{"compound": "Na3Fe2N4", "space_group": "P-1", "method": "r2SCAN", "volume of the conventional unit cell (Z = 2) [Å³]": 242.8}
{"compound": "tetragonal ScLiFr2Br2Cl4", "space_group": "#139", "method": "r2SCAN", "volume of the conventional unit cell [Å³]": 595.1, "number of formula units Z": 2}